DFT results

TaNbBN in Cmcm by PBE → magnetic moment 0.00 μB per formula unit
CuTcO$_4$ in I4$_1$/a by r2SCAN+U → magnetic moment 0.00 μB per formula unit
Sr3GaWO7 in I4mm by r2SCAN+U → magnetic moment 0.00 μB per formula unit
KFeSe$_2$ in C2/c by HSE06 → magnetic moment 0.00 μB per formula unit
RhZn$_4$ in I4/m by r2SCAN → magnetic moment 0.00 μB per formula unit
Cs$_3$AlGe$_2$O$_7$ in C2/c by r2SCAN+rVV10 → magnetic moment 0.00 μB per formula unit
CsMn$_2$O$_3$ in R$\bar{3}$m by PBE+U (remark: another spin order may be lower) → magnetic moment 8.00 μB per formula unit
Pt14CuGe in P-1 by r2SCAN → magnetic moment 0.00 μB per formula unit
CsAgHfF$_6$ in P4/nmm by r2SCAN → magnetic moment 0.00 μB per formula unit
ZrNi2S in P63/mmc by PBE → magnetic moment 0.00 μB per formula unit
FeNi$_{15}$Sb$_4$ in P4/mmm by r2SCAN → magnetic moment 6.39 μB per formula unit
Pb4HfTiO8 in P-4b2 by HSE06 → magnetic moment 0.00 μB per formula unit
BaCoZnAs2 in I-4m2 by PBEsol (remark: the magnetic order is undecided) → magnetic moment 0.00 μB per formula unit
calcite LuBO3 in R-3c by r2SCAN → magnetic moment 0.00 μB per formula unit
PrClF$_2$ in P$\bar{3}$m1 by r2SCAN+rVV10 (remark: 4f moments left out) → magnetic moment 0.00 μB per formula unit
RbLiFe$_2$Cl$_6$ in P1 by r2SCAN+U+rVV10 → magnetic moment 0.00 μB per formula unit